Computed values

We ran r²SCAN on W<sub>5</sub>SiB<sub>2</sub> (I4/mcm) and found that its spin polarisation of the current, negative for the minority spin is 0.0 %, its lowest plasma frequency of any direction is 4.92 eV, its highest plasma frequency of any direction is 5.21 eV, its resistivity times mean free path is 10.4 10⁻¹⁶ Ω m², its resistivity times mean free path, along the best axis is 9.6 10⁻¹⁶ Ω m² and its resistivity times mean free path, along the worst axis is 10.9 10⁻¹⁶ Ω m².

We ran r2SCAN+rVV10 on Hf<sub>2</sub>BCl<sub>2</sub> (P-3m1) and found that its spin polarisation of the current, negative for the minority spin is 0.0 %, its root-mean-square Fermi velocity is 7.38 10⁵ m/s, its lowest plasma frequency of any direction is 0.52 eV, its resistivity times mean free path is 22.9 10⁻¹⁶ Ω m², its resistivity times mean free path, along the best axis is 15.4 10⁻¹⁶ Ω m² and its highest plasma frequency of any direction is 4.86 eV.

When InPd<sub>5</sub>S (P4/mmm) is calculated with r²SCAN, the spin polarisation of the current, negative for the minority spin is 0.0 %.

When V<sub>4</sub>ScC<sub>5</sub> (R-3m) is calculated with GGA-PBEsol, the spin polarisation of the current, negative for the minority spin is 0.0 %.

We ran GGA-PBE on Nb<sub>5</sub>S (Amm2) and found that its spin polarisation of the current, negative for the minority spin is 0.0 % and its ratio of the highest to the lowest plasma frequency is 2.52.

We ran r²SCAN on Al<sub>2</sub>Pt<sub>4</sub>IrSi (Pbam) and found that its spin polarisation of the current, negative for the minority spin is 0.0 %, its lowest plasma frequency of any direction is 3.16 eV, its highest plasma frequency of any direction is 3.45 eV, its resistivity times mean free path is 21.7 10⁻¹⁶ Ω m², its resistivity times mean free path, along the best axis is 19.9 10⁻¹⁶ Ω m² and its resistivity times mean free path, along the worst axis is 24.5 10⁻¹⁶ Ω m².

We ran r²SCAN on Nb<sub>5</sub>Si<sub>3</sub> (I4/mcm) and found that its spin polarisation of the current, negative for the minority spin is 0.0 %, its lowest plasma frequency of any direction is 3.61 eV, its highest plasma frequency of any direction is 3.70 eV, its resistivity times mean free path is 18.3 10⁻¹⁶ Ω m², its resistivity times mean free path, along the best axis is 17.6 10⁻¹⁶ Ω m² and its resistivity times mean free path, along the worst axis is 18.8 10⁻¹⁶ Ω m².

We ran r²SCAN on Cu<sub>2</sub>Ca<sub>3</sub>O<sub>4</sub>Br<sub>2</sub> (I4/mmm) and found that its spin polarisation of the current, negative for the minority spin is 0.0 %, its lowest plasma frequency of any direction is 0.07 eV, its highest plasma frequency of any direction is 3.67 eV, its resistivity times mean free path is 34.9 10⁻¹⁶ Ω m², its resistivity times mean free path, along the best axis is 23.3 10⁻¹⁶ Ω m² and its root-mean-square Fermi velocity is 6.33 10⁵ m/s.

We ran r²SCAN on Os<sub>2</sub>MnV (Fm-3m) and found that its spin polarisation of the current, negative for the minority spin is 56 %, its lowest plasma frequency of any direction is 4.70 eV, its highest plasma frequency of any direction is 4.70 eV, its resistivity times mean free path is 12.4 10⁻¹⁶ Ω m², its resistivity times mean free path, along the best axis is 12.4 10⁻¹⁶ Ω m² and its resistivity times mean free path, along the worst axis is 12.4 10⁻¹⁶ Ω m².

When CrNb<sub>4</sub>Ge<sub>3</sub> (I4/mcm) is calculated with r²SCAN, the spin polarisation of the current, negative for the minority spin is 0.0 %, the lowest plasma frequency of any direction is 1.88 eV, the highest plasma frequency of any direction is 2.18 eV, the resistivity times mean free path is 29.6 10⁻¹⁶ Ω m², the resistivity times mean free path, along the best axis is 26.2 10⁻¹⁶ Ω m² and the resistivity times mean free path, along the worst axis is 31.6 10⁻¹⁶ Ω m².

We ran r2SCAN+rVV10 on NbTe<sub>4</sub> (P4/mcc) and found that its spin polarisation of the current, negative for the minority spin is 0.0 %, its root-mean-square Fermi velocity is 4.66 10⁵ m/s, its lowest plasma frequency of any direction is 1.90 eV, its resistivity times mean free path is 42.5 10⁻¹⁶ Ω m², its resistivity times mean free path, along the best axis is 22.4 10⁻¹⁶ Ω m² and its resistivity times mean free path, along the worst axis is 77.2 10⁻¹⁶ Ω m².

When PbMgY (I4/mmm) is calculated with r²SCAN, the spin polarisation of the current, negative for the minority spin is 0.0 %.